Computed values

| Compound | Space group | Case | Functional | Remark | Result |
|---|---|---|---|---|---|
| Nb2MoIn | P4/mmm, tetragonal | - | r²SCAN | - | plasma frequency 4.38 eV; rms Fermi velocity 4.41 ×10⁵ m/s; resistivity times mean free path 12.1 ×10⁻¹⁶ Ω m²; lowest plasma frequency 3.31 eV; highest plasma frequency 4.82 eV; resistivity times mean free path along best axis 10.5 ×10⁻¹⁶ Ω m² |
| Ti4NbCo5 | P4/mmm | - | r²SCAN | - | site moments (Nb) 0.29 μB |
| Pm-3m HfIr3(100) on Fm-3m HoN(100) | - | - | r2SCAN+rVV10 | - | shortest distance across 2.30 Å; interface dipole 1.72 eV |
| Li2Mn3GaO8 | C2/m, monoclinic | - | r2SCAN+U | - | bulk over shear modulus 1.84; longitudinal sound speed 7.26 km/s; transverse sound speed 4.08 km/s; mean sound speed 4.54 km/s; Debye temperature 628 K; minimum lattice thermal conductivity 1.9 W/(m K) |
| YbPtGa | Pnma | - | r²SCAN | metallic, and in good metals electrons carry most of the heat | bulk over shear modulus 3.51; longitudinal sound speed 3.42 km/s; transverse sound speed 1.55 km/s; mean sound speed 1.75 km/s; Debye temperature 195 K; minimum lattice thermal conductivity 0.51 W/(m K) |
| Hf2CoRhAs2 | Pm, monoclinic | - | r²SCAN | - | electrons per atom (filled shells, As 4s) 1.5; band centre from the valence band top (filled shells, As 4s) -11.80 eV; electrons per atom (filled shells, As 4p) 3.8; band centre from the valence band top (filled shells, As 4p) -3.98 eV |
| BiVO4 | Pbcn, orthorhombic | vanadium self-interstitial, Δμ at the growth limit of lowest defect ΔHf | r2SCAN with HSE06 band edges | further charges may be stable | formation energy with Fermi level at valence band top (charge +5) -10.05 eV; formation energy with Fermi level at valence band top (charge +4) -8.49 eV; formation energy with Fermi level at valence band top (charge +3) -6.44 eV; formation energy with Fermi level at valence band top (charge +2) -3.87 eV |
| Nb2FePtSn2 | I-42d | - | PET-OMat-S (machine-learned potential) | - | lowest optical phonon at the zone centre (negative if imaginary) 88.75 cm⁻¹ |
| K4Ce3S8 | R-3m | - | r2SCAN+rVV10 | - | nearest neighbours (Ce–S) 2.73 Å; nearest neighbours (K–S) 3.01 Å |
| NiHg4 | Im-3m, cubic | (110) surface, top layer a half layer of Hg, then NiHg2 | r²SCAN | - | tensile surface stress averaged over directions 0.3 N/m |
| TaN (11-20) (P-62m)/MgO (100) (Fm-3m) stack | - | - | r2SCAN+rVV10 | - | shortest distance across 2.07 Å |
| ordered GeTe0.8Se0.2 | I4/mmm, tetragonal | electron carriers | HSE06+SOC | - | highest power factor over relaxation time (600 K) 100 ×10¹⁰ W/(m K² s); highest power factor over relaxation time (900 K) 190 ×10¹⁰ W/(m K² s) |